We ran DFT-PBEsol on Hf2W in Fmmm and found that its unit cell volume is 228.7 Å³ and its number of formula units Z is 4.
We ran TPSS on FeCo2Ga in Fm-3m and found that its volume of the conventional unit cell (16 atoms) is 181.4 Å³ and its volume per atom is 11.34 Å³.
We ran DFT-PBEsol on Ru4Os5Ga3Al3Si9 in P-1 and found that its unit-cell volume is 673.0 Å³, its number of formula units Z is 2 and its volume per atom is 14.02 Å³.
We ran DFT (r2SCAN) on Sr5Cu2Zn in I4/mcm and found that its unit cell volume (32 atoms) is 1087 Å³.